First-principles data

Calculations on VZnGa2 [P4/mmm] with hybrid DFT (HSE06) yield a C13 of 59.04 GPa, a C33 of 192.1 GPa, a C44 of 57.58 GPa, a highest spin magnetic moment among all atomic sites of 1.814 μB, a ν_VRH of 0.235 and a longitudinal wave velocity of the polycrystalline aggregate of 4.988 km s⁻¹. With hybrid DFT (HSE06), we obtain for Ca5Sb2OTe [P4/mmm] a C13 of 24.14 GPa, a C33 of 89.08 GPa, a C44 of 24.11 GPa, a ν_VRH of 0.233, a longitudinal wave velocity of the polycrystalline aggregate of 4.744 km s⁻¹ and a transverse elastic wave velocity in the polycrystal of 2.799 km s⁻¹. Calculations on GaB2N2P [I-4m2] with DFT (PBEsol) yield a C13 of 135.6 GPa, a C33 of 414.8 GPa, a C44 of 196.7 GPa, a ν_VRH of 0.194, a Vickers hardness predicted by an empirical model of 24.85 GPa and a longitudinal wave velocity of the polycrystalline aggregate of 9.974 km s⁻¹. Calculations on Ta4RuFe3 [P4/mmm] with DFT (r2SCAN) yield a C13 of 171.8 GPa, a C33 of 335.0 GPa, a C44 of 81.51 GPa, a highest spin magnetic moment among all atomic sites of 1.853 μB, a ν_VRH of 0.341 and a longitudinal wave velocity of the polycrystalline aggregate of 4.890 km s⁻¹.